First-principles data

Crystal & Symmetry & Method & Result \\
\hline
BiInS2 & R-3m & DFT-r2SCAN & unit cell volume (hexagonal axes, 12 atoms) 315.0 Å³ \\
K2Ac2Bi2O & I4/mmm & r²SCAN+rVV10 & unit cell volume 507.2 Å³; number of atoms in the cell 14; volume per atom 36.23 Å³ \\
TaMo & R-3m & EAM (force field) & unit cell volume (hexagonal axes) 399.8 Å³; number of atoms in the cell 24; volume per atom 16.66 Å³ \\
Na6CdCl8 & Fm-3m & DFT-PBE & unit cell volume 1484 Å³; number of atoms in the cell 60; volume per atom 24.74 Å³ \\